First-principles data

1. gallium aluminum antimonide GaAlSb2 (R3m): r2SCAN+rVV10 phonon entropy S_ph(50 K) 20.4 J/(mol K), phonon entropy S_ph(100 K) 52.8 J/(mol K), phonon entropy S_ph(200 K) 104.4 J/(mol K), phonon entropy S_ph(298 K) 140.4 J/(mol K), phonon entropy S_ph(600 K) 207.2 J/(mol K), phonon entropy S_ph(1000 K) 257.6 J/(mol K)
2. rubidium potassium iron phosphide RbKFe2P2 (P4mm): r2SCAN+rVV10 convex hull distance ΔE_hull 0.0 meV per atom, cohesive energy per atom 3.54 eV atom⁻¹, D(E_F) 0.53 per eV per atom, unrenormalized Sommerfeld coefficient γ_0 7.50 mJ/(mol K²), mass density 3.03 g/cm³